Simulation summary

Crystal & Space group & Method & Remark & Result \\
\hline
UAsS & P4/nmm & DFT-PBE & - & conventional cell volume 121.1 Å³; number of formula units Z 2 \\
GeTiO$_3$ & Amm2 & DFT-PBE & - & volume of the unit cell 126.9 Å³; number of formula units Z 2 \\
A-type Sc$_2$O$_3$ & - & DFT-r2SCAN & - & conventional cell volume 55.41 Å³; number of atoms in the cell 5; volume per atom 11.08 Å³ \\
Mg$_2$NiS$_4$ & Imma & BEEF-vdW & - & unit cell volume 544.9 Å³; number of atoms in the cell 28 \\
Zr$_2$CO & R-3m & DFT-PBE & - & unit cell volume (hexagonal axes, 12 atoms) 152.8 Å³ \\
MnFe & R-3m & PET-OMat-S (machine-learned potential) & - & cell volume (hexagonal axes, 6 atoms) 66.37 Å³ \\
Y$_3$RuCu$_2$ & P4/mmm & DFT-r2SCAN & - & cell volume (6 atoms) 122.4 Å³ \\
Dy$_2$Ni$_2$P$_3$ & Cmcm & DFT-PBE & - & unit cell volume (Z = 4) 446.9 Å³; volume per atom 15.96 Å³ \\
FeF3 & Fd-3m & r2SCAN+U & - & cell volume V 1113 Å³; number of formula units Z 16 \\
Sb$_2$S$_3$ & C2/m & PBE+D3(BJ) & - & conventional cell volume 476.5 Å³; number of atoms in the cell 20 \\
Ba2Ni2Cu & P63mc & DFT-r2SCAN & - & volume of the conventional unit cell (10 atoms) 284.9 Å³; volume per atom 28.49 Å³ \\
RbCuO & I4/mmm & DFT-PBEsol & - & cell volume V 508.0 Å³; number of formula units Z 8; volume per atom 21.17 Å³ \\
Tl4CdI6 & P4/mnc & RPBE & it relaxed far from the starting structure & unit cell volume (Z = 2) 1102 Å³ \\
LaIrCoO$_6$ & P312 & DFT-r2SCAN & - & unit-cell volume (9 atoms) 114.6 Å³ \\
Ba$_2$SrAl$_2$As$_4$ & C2/m & PET-MAD-S 1.6 (machine-learned potential) & - & cell volume V 513.7 Å³; number of atoms in the cell 18 \\
Hf$_3$ZrO$_8$ & P1 & DFT-PBE & - & cell volume V 137.5 Å³; number of formula units Z 1 \\
EuYBiAuO6 & P1 & DFT-r2SCAN & - & volume of the unit cell 144.2 Å³; number of formula units Z 1 \\
Si3C2Ge & I-4m2 & PET-OMat-S (machine-learned potential) & - & conventional cell volume 161.4 Å³; number of formula units Z 2; volume per atom 13.45 Å³ \\
spinel Si$_3$N$_4$ & - & DFT-PBE & - & volume of the unit cell 476.7 Å³; number of atoms in the cell 56 \\
ordered Mg$_{0.25}$Cd$_{0.25}$Zn$_{0.5}$Se & Cm & PET-OMat-S (machine-learned potential) & - & cell volume 414.7 Å³; number of atoms in the cell 16; volume per atom 25.92 Å³ \\
BaMg$_3$GeN$_4$ & Cm & DFT-HSE06 & - & unit cell volume (18 atoms) 244.3 Å³; volume per atom 13.57 Å³ \\
zinc-blende BAs & - & PBE+D3 & - & unit cell volume (Z = 4) 110.1 Å³ \\
SnZr3O8 & Amm2 & rev-vdW-DF2 & - & unit cell volume 278.2 Å³; number of atoms in the cell 24; volume per atom 11.59 Å³ \\
NaLi$_2$AcP$_2$ & P-3m1 & DFT-PBEsol & - & unit cell volume 118.5 Å³; number of formula units Z 1; volume per atom 19.76 Å³ \\